Simulation summary

| Compound | Symmetry | Method | Remark | Result |
|---|---|---|---|---|
| anorpiment (arsenic trisulfide) | P-1, No. 2 | r2SCAN+rVV10 | - | total magnetic moment 0.00 μB per formula unit |
| AlTa4Ge | F222, No. 22 | DFT (PBE) | - | total magnetic moment 0.00 μB per formula unit |
| Li4Ni5Al11 | I4/m | DFT (PBE) | - | total magnetic moment 0.00 μB per formula unit |
| zinc gallate (ZnGa2O4) | P4122, No. 91 | DFT (r2SCAN) | - | total spin moment 0.00 μB per formula unit |
| ScNiF6 | R-3 | DFT (r2SCAN) | other calculations of this phase find no net moment | net magnetic moment 3.00 μB per formula unit |
| Y4N3 | R-3m, No. 166 | optB86b-vdW | - | magnetic moment 0.00 μB/formula unit |
| Bi4UY3 | Pm-3m, No. 221 | PBEsol+SOC | another spin order may be lower | total spin moment 2.31 μB per formula unit |
| Ni2MnGa | Fm-3m | DFT (r2SCAN) | - | total spin moment 4.75 μB/formula unit |
| Cu2FeSnS4 | I-42m | DFT (r2SCAN) | - | total magnetic moment per formula unit 0.00 μB |
| Ga8Ge2As8H9Cl8F | P3m1, No. 156 | r2SCAN+rVV10 | - | magnetic moment 0.00 μB per formula unit |
| Ta6MnIn | Pm-3 | DFT (r2SCAN) | - | total magnetic moment 0.66 μB per formula unit |
| Zn2Ag2Sc3 | I4/mmm, No. 139 | DFT (r2SCAN) | - | total magnetic moment 0.00 μB per formula unit |
| Ir2SrO5 | Pbcm, No. 57 | DFT (r2SCAN) | the magnetic order is undecided | net moment per formula unit 1.2 μB |
| CrOs2Ge | Fm-3m, No. 225 | DFT (r2SCAN) | - | total spin moment 0.00 μB per formula unit |
| NaPb2PuBr8 | P-1 | r2SCAN+rVV10 | - | magnetic moment 5.00 μB per formula unit |
| Sn2AlCuO6 | Pmm2, No. 25 | DFT (PBEsol) | - | net magnetic moment 0.12 μB/formula unit |